[r2SCAN, Reuss's bound at 300 K] Y3Ni6Ge2 [Im-3m, cubic]: Reuss bulk modulus at 300 K by r2SCAN = 114.4 GPa
[r2SCAN, Reuss's bound at 300 K] scheelite-type samarium arsenate: Reuss bulk modulus at 300 K by r2SCAN = 147.9 GPa
[r2SCAN, Reuss's bound at 300 K] CaB2C16 [Cm, monoclinic]: Reuss bulk modulus at 300 K by r2SCAN = 30.5 GPa
[r2SCAN, Reuss's bound at 300 K] rock-salt lead telluride [Fm-3m, cubic]: Reuss bulk modulus at 300 K by r2SCAN = 38.6 GPa; vs experiment: bulk modulus = 41 GPa (cubic, 293 K, polycrystal average from single-crystal data)